First-principles data

r2SCAN+rVV10 run on monolayer SnS2 on TaC(100) (remark: the sheet didn't stay whole) finished: unrelaxed work of adhesion = 1.529 J/m², height of the monolayer above the substrate surface = 2.595 Å, work function Φ of the contact = 3.701 eV, vacuum level shift on adding the 2D layer = 1.271 eV